Task: estimate the DFT-r2SCAN result for BeZn3Te4 (space group R3m, rhombohedral).
Answer: unit cell volume (hexagonal axes) 650.4 Å³, number of atoms in the cell 24 and volume per atom 27.10 Å³

Task: estimate the r²SCAN+rVV10 result for GaAl4Sb5 (space group Imm2, orthorhombic).
Answer: unit cell volume 580.6 Å³ and number of atoms in the cell 20

Q: What does SevenNet-0 (machine-learned potential) give for C15 NbCo2 (space group Fd-3m)?
A: The unit cell volume (Z = 8) is 307.8 Å³.

Task: estimate the DFT-PBE result for Sn2STe (space group P4/mmm, tetragonal).
Answer: unit cell volume (4 atoms) 117.2 Å³ and volume per atom 29.31 Å³

Task: estimate the DFT-PBEsol result for SrPt2As2 (space group P2_1/c, monoclinic).
Answer: unit cell volume (Z = 4) 392.0 Å³

Q: What does PET-OMat-S (machine-learned potential) give for InAg2Sb (space group P2_1/m, monoclinic)?
A: The unit cell volume (Z = 2) is 180.6 Å³.

Q: What does DFT-r2SCAN give for LiCl (space group F-43m, cubic)?
A: The unit cell volume is 161.5 Å³ and the number of formula units Z is 4.

Task: estimate the r²SCAN+rVV10 result for BaSrHf2O6 (space group Pmma).
Answer: unit cell volume (20 atoms) 280.6 Å³ and volume per atom 14.03 Å³

Q: What does r²SCAN+rVV10 give for RaSbO2I (space group Cmcm, orthorhombic)?
A: The unit cell volume is 514.2 Å³ and the number of formula units Z is 4.

Task: estimate the DFT-PBEsol result for Sc3RuCoGa4 (space group P-6, hexagonal).
Answer: unit cell volume (9 atoms) 143.7 Å³

Q: What does DFT-r2SCAN give for MnSTe (space group F-43m, cubic)?
A: The unit cell volume (48 atoms) is 927.5 Å³.

Task: estimate the rev-vdW-DF2 result for AuTlI4 (space group P2_1/c, monoclinic).
Answer: unit cell volume 477.9 Å³ and number of atoms in the cell 12

Task: estimate the DFT-PBEsol result for NdAu2Si2 (space group I4/mmm, tetragonal) (remark: not the ground state).
Answer: unit cell volume 185.4 Å³ and number of atoms in the cell 10

Q: What does r²SCAN+U give for CoCr2GeO6 (space group R3, rhombohedral)?
A: The unit cell volume (hexagonal axes, Z = 3) is 293.7 Å³.

Task: estimate the r²SCAN+rVV10 result for Y4IrI5 (space group C2/m, monoclinic).
Answer: unit cell volume (20 atoms) 677.6 Å³

Q: What does DFT-r2SCAN give for Ta3In (space group Cmmm, orthorhombic)?
A: The unit cell volume (8 atoms) is 150.6 Å³.

Task: estimate the DFT-PBE result for Ti2NbPt (space group Fm-3m, cubic).
Answer: unit cell volume 256.8 Å³, number of formula units Z 4 and volume per atom 16.05 Å³

Task: estimate the Stillinger-Weber (force field) result for CdZnSeS (space group P3m1).
Answer: unit cell volume 94.39 Å³, number of formula units Z 1 and volume per atom 23.60 Å³

Q: What does SG4 give for KNa2Au3SbAs (space group R3m, rhombohedral)?
A: The unit cell volume (hexagonal axes, 24 atoms) is 587.5 Å³.

Task: estimate the DFT (LDA) result for Nb3MoO8 (space group Cmmm, orthorhombic) (remark: doubtful).
Answer: unit cell volume (Z = 2) 270.7 Å³

Task: estimate the r²SCAN+D3(BJ) result for TaTe2 (space group P-6m2, hexagonal).
Answer: unit cell volume (12 atoms) 323.6 Å³

Task: estimate the DFT-HSE06 result for fluorite-type AuAl2.
Answer: unit cell volume 217.9 Å³, number of formula units Z 4 and volume per atom 18.16 Å³

Q: What does SevenNet-0 (machine-learned potential) give for InAlSb2 (space group P6_3mc, hexagonal)?
A: The unit cell volume (8 atoms) is 248.0 Å³.

Task: estimate the DFT-r2SCAN result for CdZnTe2 (space group I-42d, tetragonal).
Answer: unit cell volume 509.8 Å³ and number of formula units Z 4

Q: What does r²SCAN+D4 give for ThS2 (space group P6_3/mmc, hexagonal)?
A: The unit cell volume is 171.4 Å³ and the number of formula units Z is 2.

Q: What does DFT-PBEsol give for NbCo (space group P-6m2)?
A: The unit cell volume (2 atoms) is 27.73 Å³.

Q: What does DFT-r2SCAN give for FeCo2Al4 (space group I4/mmm, tetragonal)?
A: The unit cell volume (14 atoms) is 182.7 Å³.

Task: estimate the PET-OMat-S (machine-learned potential) result for face-centered cubic Co.
Answer: unit cell volume 43.47 Å³ and number of atoms in the cell 4

Task: estimate the HISS result for LaGa2Ge2 (space group I4/mmm).
Answer: unit cell volume 210.6 Å³ and number of atoms in the cell 10

Q: What does rev-vdW-DF2 give for Sc2Ge2S5 (space group P-3m1, trigonal)?
A: The unit cell volume is 185.8 Å³, the number of formula units Z is 1 and the volume per atom is 20.65 Å³.

Q: What does DFT-r2SCAN give for Y3Sc2Mg2 (space group Cmmm)?
A: The unit cell volume is 393.4 Å³ and the number of atoms in the cell is 14.

Q: What does DFT-PBEsol give for La3ScO6 (space group Pm, monoclinic) (remark: doubtful: it relaxed to a cell whose proportions differ from the given one's by over 8%)?
A: The unit cell volume (Z = 1) is 153.3 Å³ and the volume per atom is 15.33 Å³.